Within PET-OMAD-S (machine-learned potential), Sb2O3 in P63mc is found to have a unit cell volume (20 atoms) of 273.6 Å³.
Cs2N2Cl in C2/m was studied in vdW-DF3-opt2, where its unit cell volume equals 312.0 Å³ and its number of formula units Z equals 2.
Within PET-OMat-S (machine-learned potential), Heusler Rh2CuSn in Fm-3m is found to have a unit cell volume (16 atoms) of 239.7 Å³.
Ru2Te in P63/mmc was studied in DFT-PBEsol, where its unit cell volume equals 103.9 Å³ and its number of atoms in the cell equals 6.
Ta3NbC4 in C2/m was studied in DFT (LDA), where its unit cell volume equals 172.4 Å³ and its number of formula units Z equals 2.
Within DFT-r2SCAN, SnS (stannous sulfide) in Pm-3m is found to have a unit cell volume of 44.34 Å³, a number of formula units Z of 1 and a volume per atom of 22.17 Å³.
HfRh4Ag2Si in P4/mmm was studied in MACE-MPA-0 (machine-learned potential), where its unit cell volume (Z = 1) equals 122.1 Å³.
Within HISS, AgCu2AsO4 in I-42m (remark: doubtful: it relaxed to a cell whose proportions differ from the given one's by over 8%) is found to have a unit cell volume (16 atoms) of 205.6 Å³ and a volume per atom of 12.85 Å³.
α-divanadium pentoxide was studied in r²SCAN+rVV10, where its unit cell volume equals 172.6 Å³ and its number of formula units Z equals 2.
GaAsO4 (gallium(III) arsenate) in C222_1 was studied in MACE-MPA-0 (machine-learned potential), where its unit cell volume (Z = 4) equals 409.0 Å³.
CaPbO3 (calcium metaplumbate) in Pnma was studied in r²SCAN+rVV10, where its unit cell volume (20 atoms) equals 270.7 Å³ and its volume per atom equals 13.53 Å³.
Within DFT-PBEsol, KNbO3 (potassium metaniobate) in P4mm is found to have a unit cell volume of 64.01 Å³, a number of atoms in the cell of 5 and a volume per atom of 12.80 Å³.
ferroelectric lithium metaniobate in R3c was studied in DFT-PBE, where its unit cell volume (hexagonal axes) equals 326.1 Å³ and its number of atoms in the cell equals 30.
Within DFT-PBE, Sc3Zr in Pm-3m is found to have a unit cell volume of 95.52 Å³ and a number of formula units Z of 1.
V3SiN in Cmcm was studied in DFT-r2SCAN, where its unit cell volume (Z = 4) equals 224.8 Å³.
Within DFT-HSE06, Mn2Rh3Ge in P63/mmc (remark: not the ground state) is found to have a unit cell volume (12 atoms) of 183.2 Å³.
YC3O6H3 in R3m was studied in DFT-PBEsol, where its unit cell volume (hexagonal axes, Z = 3) equals 363.3 Å³.
CrFeNi4S8 in F-43m was studied in SevenNet-l3i5 (machine-learned potential), where its unit cell volume equals 855.4 Å³ and its number of atoms in the cell equals 56.
Within DFT-PBEsol, Zr4Si2CN in P-3m1 is found to have a unit cell volume (8 atoms) of 123.6 Å³.
Pb7S6Se in R3m was studied in SevenNet-l3i5 (machine-learned potential), where its unit cell volume (hexagonal axes) equals 1538 Å³ and its number of formula units Z equals 3.
PbFCl-type EuOCl in P4/nmm was studied in DFT-r2SCAN, where its unit cell volume equals 106.8 Å³, its number of formula units Z equals 2 and its volume per atom equals 17.80 Å³.
Within rev-vdW-DF2, CrV2S6 in C2/m is found to have a unit cell volume of 301.5 Å³ and a number of formula units Z of 2.
HfScW2Mo2 in Imm2 was studied in PET-MAD-S 1.6 (machine-learned potential), where its unit cell volume (Z = 2) equals 218.4 Å³.
Mg3CdZn2O6 in P3m1 was studied in DFT-PBEsol, where its unit cell volume equals 150.0 Å³, its number of formula units Z equals 1 and its volume per atom equals 12.50 Å³.
Hf5CN4 in C2/m was studied in MACE-MPA-0 (machine-learned potential), where its unit cell volume (Z = 2) equals 235.3 Å³ and its volume per atom equals 11.76 Å³.
Sc2ZrTe4 in P2_1/m was studied in DFT-PBEsol, where its unit cell volume (Z = 2) equals 374.4 Å³.
Within DFT-r2SCAN, Cs2ScF5 in P4/mmm is found to have a unit cell volume of 184.0 Å³ and a number of atoms in the cell of 8.
trigonal barium silicide in P-3m1 was studied in MACE-MPA-0 (machine-learned potential), where its unit cell volume (Z = 1) equals 77.07 Å³.
TaNbCo3Cu in R3m was studied in vdW-DF2, where its unit cell volume (hexagonal axes) equals 247.5 Å³ and its number of atoms in the cell equals 18.
Cs5AuAsP in R3m was studied in DFT-r2SCAN, where its unit cell volume (hexagonal axes) equals 944.1 Å³ and its number of formula units Z equals 3.
Within BEEF-vdW, Sc4Au3Zn in P4/mmm is found to have a unit cell volume (Z = 1) of 158.1 Å³.
Within DFT-r2SCAN, Ti4RuB2As in I4/mcm is found to have a unit cell volume (32 atoms) of 409.3 Å³.